Simulation summary

| Compound | Symmetry | Theory | Remark | Result |
|---|---|---|---|---|
| Pt5CuP | P4/mmm | r2SCAN | - | volume of the unit cell 104.0 Å³; number of atoms in the cell 7 |
| Zn4S3Se | P3m1 | r2SCAN | - | volume of the unit cell 162.8 Å³; number of formula units Z 1; volume per atom 20.35 Å³ |
| cubic sodium tetraselenoantimonate | - | PBE | - | volume of the unit cell 431.1 Å³; number of formula units Z 2 |
| AlF6KSn | P1, no. 1 | PET-MAD-S 1.6+D3(BJ) (machine-learned potential) | doubtful | volume of the unit cell (9 atoms) 121.8 Å³ |